Simulation summary

Mg2Ge2As3P [C2], start: r²SCAN by G0W0 from r²SCAN => smallest vertical quasi-particle gap at the G₀W₀ level with an r²SCAN reference 2.06 eV, smallest vertical gap minus band gap by single-shot GW on r2SCAN orbitals 0.00 eV
BaAuInSn2 intermetallic [I4mm] by r2SCAN => elastic tensor component C11 73.2 GPa, elastic tensor component C12 43.1 GPa, elastic tensor component C13 46.2 GPa, elastic tensor component C33 76.8 GPa, elastic tensor component C44 29.4 GPa, elastic tensor component C66 23.4 GPa